zinc-blende vanadium monosulfide
functional: TPSS
remark: doubtful: it includes the strain energy of another functional's geometry
ΔE (vs. Pnma phase): 213.8 meV per atom